Calculated properties

Compound; Space group; Case; Method; Result
cubic perovskite PaBaO3; -; -; HSE06 hybrid DFT; "electronic permittivity 4.26; refractive index 2.06; birefringence 0.000; reflectance below the gap 0.121; electronic polarisability 11.3 Å³ per formula unit"
IrBa6O2; No. 15; -; Meep, on r²SCAN; "wire-grid extinction ratio at 365 nm 9.0 dB; wire-grid transmittance at 365 nm 58 %"
ScYCTe; No. 187; -; r2SCAN meta-GGA; "field gradient Vzz (C) 0.25 ×10²¹ V/m²; field gradient's asymmetry (C) 0.00"
HBr phase III; -; +1.2% biaxial strain in the (001) plane; r2SCAN meta-GGA; mean electron mass 0.38 electron masses